DFT results

Ta3Co5 (space group Cmmm) | EAM (force field) (remark: doubtful: it relaxed to a cell whose proportions differ from the given one's by over 8%) | lowest optical phonon at the zone centre (negative if imaginary) 96.49 cm⁻¹
chalcopyrite CdGeP2, uniaxial [001] strain of -1.5% | optB88-vdW | lowest optical phonon at the zone centre (negative if imaginary) 59.53 cm⁻¹
Sn3Cu2In (space group P-6m2, #187) | PET-OMat-S (machine-learned potential) | lowest optical phonon at the zone centre (negative if imaginary) -29.15 cm⁻¹
Sc4Bi2SeS (space group I-4m2, #119) | SevenNet-0 (machine-learned potential) | lowest optical phonon at the zone centre (negative if imaginary) -92.31 cm⁻¹
TiW2O8 (space group P-3m1, #164) | HSE06+D3 | lowest optical phonon at the zone centre (negative if imaginary) 44.08 cm⁻¹
Co2Si (space group Fm-3m) | PBEsol | lowest optical phonon at the zone centre (negative if imaginary) 245.1 cm⁻¹
Ga4As2BiP (space group I-4, #82), under biaxial strain of +1.6% in the (110) plane | r2SCAN | lowest optical phonon at the zone centre (negative if imaginary) 67.28 cm⁻¹
HgSc4As4S (space group R3m) | MACE-MPA-0 (machine-learned potential) | lowest optical phonon at the zone centre (negative if imaginary) 10.86 cm⁻¹
cubic antiperovskite Sr3GeO (space group Pm-3m, #221) | r2SCAN (remark: doubtful) | lowest optical phonon at the zone centre (negative if imaginary) 21.29 cm⁻¹
Ir3Co (space group Pm-3m, #221), at the lattice parameters of Ir3Rh | LDA | lowest optical phonon at the zone centre (negative if imaginary) 97.81 cm⁻¹
HfTe2 (space group P-3m1, #164), at 1 gigapascals | r2SCAN+D3(BJ) | lowest optical phonon at the zone centre (negative if imaginary) 99.42 cm⁻¹
In3Ga2As2Bi3 (space group R3m, #160), at the lattice parameters of In3Ga2As2Sb3 | PBEsol | lowest optical phonon at the zone centre (negative if imaginary) 15.25 cm⁻¹
Mg7S2Se3Te2 (space group R3m, #160) | r2SCAN | lowest optical phonon at the zone centre (negative if imaginary) 25.04 cm⁻¹
HfAgCuIn (space group F-43m) | PET-MAD-S 1.6 (machine-learned potential) | lowest optical phonon at the zone centre (negative if imaginary) 118.3 cm⁻¹
LiBSe2 (space group I-42d, #122), at 4.5 gigapascals | BLYP | lowest optical phonon at the zone centre (negative if imaginary) 94.60 cm⁻¹ | mean electronic relative permittivity 6.063 | long-wavelength refractive index (mean over directions) 2.462 | birefringence (extraordinary less ordinary index) 0.028
AuAl (space group P213, #198), at the lattice parameters of PdAl | EAM (force field) | lowest optical phonon at the zone centre (negative if imaginary) 41.07 cm⁻¹
Co2NiPt2 (space group R3m, #160) | PBEsol | lowest optical phonon at the zone centre (negative if imaginary) 89.24 cm⁻¹
AuAgCl6 (space group R-3, #148), -1.5% biaxial strain in (0001), no Poisson relaxation | LDA | lowest optical phonon at the zone centre (negative if imaginary) 48.19 cm⁻¹
SnGe3 (space group R-3m) | SevenNet-l3i5 (machine-learned potential) | lowest optical phonon at the zone centre (negative if imaginary) 33.55 cm⁻¹
CaO2 (space group Cmcm, #63) | PBEsol | lowest optical phonon at the zone centre (negative if imaginary) 27.45 cm⁻¹
Pt5Cd (space group C2/m, #12) | MACE-MPA-0 (machine-learned potential) | lowest optical phonon at the zone centre (negative if imaginary) 67.87 cm⁻¹
MoRh2Zn (space group P4/mmm, #123) | HSE06 | lowest optical phonon at the zone centre (negative if imaginary) 138.0 cm⁻¹
Cs5CuO2Te (space group P4/mmm, #123) | r2SCAN | lowest optical phonon at the zone centre (negative if imaginary) 34.58 cm⁻¹ | mean lattice thermal conductivity at 300 K 0.528 W/(m K) | lattice thermal conductivity across the c axis at 300 K 0.558 W/(m K) | lattice thermal conductivity along the c axis at 300 K 0.470 W/(m K) | mean lattice thermal conductivity at 300 K with a single isotope of each element 0.529 W/(m K)
BaCaIrAgN (space group Imma, #74), +1% biaxial strain in (001), no Poisson relaxation | PBEsol | lowest optical phonon at the zone centre (negative if imaginary) 16.75 cm⁻¹